Computed values

Pu2ClF4 (R-3m, #166) was studied in r2SCAN+U, where its reflectivity at 450 nm equals 11 %, its reflectivity at 550 nm equals 10 %, its reflectivity at 633 nm equals 10 % and its reflectivity at 650 nm equals 10 %. Within r2SCAN, YMgInGe2 (P3m1) is found to have a reflectivity at 450 nm of 54 %, a reflectivity at 550 nm of 47 %, a reflectivity at 633 nm of 51 % and a reflectivity at 650 nm of 51 %. ScNi3Ge2 (P6/mmm, #191) was studied in r2SCAN, where its reflectivity at 450 nm equals 48 %, its reflectivity at 550 nm equals 47 %, its reflectivity at 633 nm equals 45 % and its reflectivity at 650 nm equals 45 %. NbMnIr2 (P4/mmm) was studied in r2SCAN, where its reflectivity at 450 nm equals 58 %, its reflectivity at 550 nm equals 58 %, its reflectivity at 633 nm equals 58 % and its reflectivity at 650 nm equals 58 %.